With r2SCAN+rVV10 with HSE06 band edges, we obtain for Fm-3m Cu(111) on P2/c YTaO4(010) (remark: this method failed a lab check: a barrier's change between two metals on one substrate) an E_c − E_F at the interface of 1.03 eV and an E_F − E_v at the interface of 4.60 eV.

With r2SCAN meta-GGA, we obtain for AsO6Pd2 in P42/mnm an ε_2^inter(3 eV) of 6.4 and an ε_2^inter(5 eV) of 5.7.

With r2SCAN meta-GGA, we obtain for Ba2IrNbO6 in Fm-3m an electron–LO-phonon coupling constant α_e of 1.24, an electron polaron binding energy of 81 meV, an electron polaron mass of 0.54 m₀, a hole Fröhlich coupling constant of 2.40 and an E_b (hole polaron) of 159 meV.

With DFT (PBEsol), we obtain for ordered Cu2Al0.5In0.5S3 in Cm (uniaxially strained by -1% along [001]) a density of states N(E) averaged over approximately E_F ± 0.4 eV of 0.490 states/eV per atom, a strain energy of 0.428 meV per atom and a uniaxial stress (+ tensile, − compressive) of -0.741 GPa.

With r2SCAN meta-GGA, we obtain for reidite-type HfO4Si (calculated at 300 K) a 50% quantile of the κ_L-weighted phonon frequency distribution of 76 cm-1 and a 90% quantile of the κ_L-weighted phonon frequency distribution of 306 cm-1.

Calculations on Pt2RhTa in Amm2 with r2SCAN meta-GGA yield a ⟨q_Bader⟩(Ta) of 1.77 e, a ⟨q_Bader⟩(Rh) of -0.37 e and a ⟨q_Bader⟩(Pt) of -0.70 e.

With r2SCAN with HSE06 band edges, we obtain for the Ta_{Zr} defect in BaF10Zr2 in C2/c a PL band width W(300 K) for hole capture by the 0 state of 0.81 eV.

With HSE06 hybrid DFT, we obtain for In2AsP in P-4m2 a computed VBM–CBM gap of 0.83 eV.

With r2SCAN+rVV10, we obtain for amorphous ZnO–In2O3 (82.4 mol% ZnO, 17.6 mol% In2O3) (remark: a learned potential made the glass; this method failed its lab check; its conductivities tend to be low) an Allen-Feldman thermal conductivity at 600 K of 0.859 W/(m·K).

Calculations on Ca3InRh8 in R3m with r2SCAN meta-GGA yield an ε_2^inter(0.5 eV) of 89, an ε_2^inter(0.75 eV) of 67, an ε_2^inter(1 eV) of 49, an ε_2^inter(1.25 eV) of 53, an ε_2^inter(1.5 eV) of 40 and an ε_2^inter(2 eV) of 21.

Calculations on Ag2WSe4 in I-42m with HSE06 hybrid DFT yield a computed band gap of the monolayer of 1.87 eV.

Calculations on NaH2PO4·2H2O in P212121 with r2SCAN meta-GGA yield a minimum hydrogen–oxygen bond distance d_min of 0.97 Å, a minimum phosphorus–oxygen bond distance d_min of 1.50 Å and a minimum sodium–oxygen bond distance d_min of 2.31 Å.

With HSE06 hybrid DFT, we obtain for the N_{O}–Ta_{Sn} complex in tetragonal rutile O2Sn (remark: N_O–Ta_Sn(+6) may not be converged; the host may rearrange around N_O–Ta_Sn(+6); N_O(+5) can rearrange into a lower defect; N_O(+5) may not be converged; the host may rearrange around N_O(+5)) a complex binding energy (> 0 is attractive) for E_F at the VBM of -0.51 eV.

With HSE06 hybrid DFT, we obtain for the Pb_{Ti} defect in amorphous O66.67Ti33.33 (arithmetic mean over sites) (remark: this method failed its lab check; a learned potential made the glass) an effective Hubbard correlation energy U of the defect in the -1 charge state of -1.23 eV.

With r2SCAN meta-GGA, we obtain for Ga2La3Ni7 in R-3m a real part of the relative permittivity at 633 nm of -2.3 and an ε_2 at 633 nm of 22.

With r2SCAN meta-GGA, we obtain for Ga2MgRu2 in P4/mbm a real part of the relative permittivity at 633 nm of 1.4 and an ε_2 at 633 nm of 26.